First-principles data

At the r²SCAN level, LiEu2RhN2 (space group Pmmm) shows an energy above hull of 0.0 meV/atom, a cohesive energy of 4.30 eV/atom, a states at Fermi level of 0.92 per eV per atom, an unenhanced Sommerfeld coefficient of 12.96 mJ/(mol K²) and a density of 7.18 g/cm³.

At the r²SCAN level, orthorhombic FeIr5 (space group No. 65) shows an energy above hull of 22 meV/atom, a cohesive energy of 6.78 eV/atom, a states at Fermi level of 0.77 per eV per atom, an unenhanced Sommerfeld coefficient of 10.92 mJ/(mol K²), a density of 20.22 g/cm³ and a formation energy with spin-orbit coupling of -0.068 eV/atom.

According to r²SCAN, La2Y3Co (space group P-1) has an energy above hull of 77 meV/atom, a cohesive energy of 4.12 eV/atom, a states at Fermi level of 0.92 per eV per atom, an unenhanced Sommerfeld coefficient of 12.96 mJ/(mol K²) and a density of 5.43 g/cm³.

At the r²SCAN level, hexagonal BaInSi (space group No. 194) shows an energy above hull of 70 meV/atom, a cohesive energy of 3.52 eV/atom, a states at Fermi level of 0.48 per eV per atom, an unenhanced Sommerfeld coefficient of 3.42 mJ/(mol K²) and a density of 5.06 g/cm³.